Calculated properties

r2SCAN+U gives CaCrF6Li in P-31c a magnitude of e²qQ/h at the Ca site of 1.05 MHz, a highest zero-field quadrupole resonance frequency of the Ca nuclei of 0.225 MHz, an EFG tensor eigenvalue Vzz for Cr of 0.34 ×10²¹ V/m², a η of the EFG at Cr of 0.00, a magnitude of e²qQ/h at the Cr site of 1.24 MHz and a highest zero-field quadrupole resonance frequency of the Cr nuclei of 0.622 MHz.